DFT results

With r²SCAN+DMFT at 600 K with a fixed double counting, paramagnetic, from the conductivity under 0.5 eV, we obtain for C15 YFe2 in Fd-3m (double counting: fixed, bands: r2scan, kelvin: 600, wavelength: 5000) a DMFT plasma frequency from the optical conductivity below 0.5 eV of 4.19 eV.